TiCoRuSi6 (Imm2, #44)
functional: DFT (PBE)
remark: doubtful
volume of the unit cell: 261.3 Å³
number of atoms in the cell: 18

WMoN2 (P4/mmm, #123)
functional: DFT (PBE)
volume of the unit cell: 41.09 Å³
number of formula units Z: 1

PbV2BaO6 (P4/mmm, #123)
functional: SevenNet-l3i5 (machine-learned potential)
volume of the unit cell: 125.3 Å³
number of atoms in the cell: 10

AgInO (Cmme, #67)
functional: DFT (PBE)
volume of the unit cell (12 atoms): 247.8 Å³

KH2PO3S (Cm, #8)
functional: DFT (PBEsol)
volume of the unit cell (16 atoms): 226.2 Å³

Hf9Se (P-6m2)
functional: r2SCAN meta-GGA
volume of the unit cell (10 atoms): 219.9 Å³

ZnCaSe2 (R-3m, #166)
functional: DFT (PBEsol)
volume of the unit cell (hexagonal axes, 12 atoms): 259.9 Å³

NbZrHf2N4 (P3m1, #156)
functional: DFT (PBEsol)
volume of the unit cell (Z = 1): 89.92 Å³
volume per atom: 11.24 Å³

LiMn2FeO4 (Pmn21)
functional: r2SCAN meta-GGA
volume of the unit cell (Z = 2): 189.9 Å³

hcp scandium
functional: rVV10
volume of the unit cell: 48.64 Å³
number of atoms in the cell: 2

FeNiRa2O6 (R-3m, #166)
functional: r2SCAN meta-GGA
volume of the unit cell (hexagonal axes): 800.4 Å³
number of formula units Z: 6

Cs3RbAg2Bi2 (Pm)
functional: HSE06 hybrid DFT
volume of the unit cell: 353.1 Å³
number of atoms in the cell: 8
volume per atom: 44.14 Å³